Crystal & Symmetry & System & Functional & Calculated energy band gap [eV] \\
\hline
triclinic AgHgZnInSeS$_3$ & P1 & - & r2SCAN & 0.62 \\
trigonal BaCaAg$_2$As$_2$ & P$\bar{3}$m1 & +1.5% strain applied along the [11$\bar{2}$0] axis & evGW0@r2SCAN & 0.26 \\